Computed values

Formula & Symmetry & Theory & Remark & Result \\
\hline
TlFePdF6 & Pmmm & r2SCAN+U & - & volume of the unit cell 140.5 Å³; number of formula units Z 1 \\
NiPdCu4Zn6 & I4/mmm & HSE & - & cell volume V (Z = 2) 313.9 Å³ \\
pyrochlore Pb2Ta2O7 & Fd-3m & HSE & - & conventional cell volume 1230 Å³; number of atoms in the cell 88 \\
Sc$_{3}$MgPd$_{2}$ & P4/mmm, no. 123 & r²SCAN & - & cell volume V 117.3 Å³; number of atoms in the cell 6 \\
Ga4AlSb5 & R3m & GGA-PBEsol & - & volume of the unit cell (hexagonal axes) 859.8 Å³; number of formula units Z 3 \\
Sn$_{3}$CGe$_{2}$ & P$\bar{4}$m2, no. 115 & MACE-MPA-0 (machine-learned potential) & - & unit cell volume (12 atoms) 291.8 Å³; volume per atom 24.32 Å³ \\
ordered LaGa$_{0.5}$Al$_{1.5}$ & Fmmm, no. 69 & r²SCAN & - & unit cell volume 1212 Å³; number of atoms in the cell 48; volume per atom 25.24 Å³ \\
Ba$_{2}$AlGe$_{2}$ & C2/m, no. 12 & GGA-PBEsol & - & unit cell volume (20 atoms) 598.4 Å³ \\
Na$_{2}$TlBi & Fm$\bar{3}$m, no. 225 & r2SCAN+rVV10 & - & cell volume 435.0 Å³; number of atoms in the cell 16 \\
Sn$_{2}$BiSbTe$_{5}$ & R3m, no. 160 & rVV10 & - & volume of the unit cell (hexagonal axes) 955.1 Å³; number of formula units Z 3 \\
RhPdCuAl & F$\bar{4}$3m, no. 216 & r²SCAN & - & unit cell volume (16 atoms) 211.4 Å³ \\
GaAlN2 & P2/m & PET-MAD-S 1.6 (machine-learned potential) & - & unit cell volume 105.4 Å³; number of formula units Z 3 \\
GaRuO$_{4}$ & P2$_{1}$/c, no. 14 & r²SCAN & - & volume of the unit cell 124.2 Å³; number of formula units Z 2 \\
Rb$_{2}$LiDyBr$_{6}$ & Fm$\bar{3}$m, no. 225 & GGA-PBE & - & conventional cell volume 1364 Å³; number of atoms in the cell 40 \\
antiperovskite Mn3PdN & Pm-3m & r²SCAN & not the ground state & unit cell volume (5 atoms) 64.01 Å³; volume per atom 12.80 Å³ \\
NbCu$_{5}$ & R$\bar{3}$c, no. 167 & MACE-MPA-0 (machine-learned potential) & - & cell volume (hexagonal axes) 478.0 Å³; number of formula units Z 6; volume per atom 13.28 Å³ \\